Calculations on HfTi5C3 in P31m with GFN1-xTB (tight binding) yield a minimum optical phonon frequency ω_min at the Γ point (imaginary modes negative) of 142.3 cm⁻¹. Calculations on Hg4S2SeTe in I-42m with MACE-MPA-0 (machine-learned potential) yield a minimum optical phonon frequency ω_min at the Γ point (imaginary modes negative) of 17.39 cm⁻¹.